Compound, Symmetry, Case, Method, Result
BaSrTe2O8, P-3m1, -, SevenNet-0 (machine-learned potential), elastic constant C44 11.83 GPa; Poisson's ratio (Hill average) 0.377; longitudinal speed of sound in a polycrystal 3.682 km/s; transverse speed of sound in a polycrystal 1.639 km/s; elastic Debye temperature 198.3 K
Sr2ZnAs2, Cmc21, hole-type charge carriers, HSE06+SOC, Seebeck coefficient at 900 K (doping 1e+18 per cm³) 600 μV/K; Seebeck coefficient at 900 K (doping 1e+19 per cm³) 406 μV/K; Seebeck coefficient at 900 K (doping 1e+20 per cm³) 225 μV/K; Seebeck coefficient at 900 K (doping 1e+21 per cm³) 92 μV/K